Computed values

Calculations on AgNi<sub>2</sub>AlTe<sub>4</sub> (space group I-42m) (lattice parameters set to AgZn<sub>2</sub>AlTe<sub>4</sub> values) with GGA-PBEsol yield a C<sub>33</sub> of 46.89 GPa, a C<sub>44</sub> of 19.03 GPa, a ν<sub>H</sub> of 0.309, a longitudinal wave speed c<sub>L</sub> in a polycrystal of 3.172 km s⁻¹, a shear sound speed (polycrystalline) of 1.666 km s⁻¹ and a Debye temperature from elastic constants of 180.8 K.
Calculations on ScV<sub>2</sub>Ga<sub>4</sub> (space group I4/mmm) with HSE yield a C<sub>33</sub> of 271.4 GPa, a C<sub>44</sub> of 79.12 GPa, a ν<sub>H</sub> of 0.226, a longitudinal wave speed c<sub>L</sub> in a polycrystal of 6.171 km s⁻¹, a shear sound speed (polycrystalline) of 3.671 km s⁻¹ and a Debye temperature from elastic constants of 487.5 K.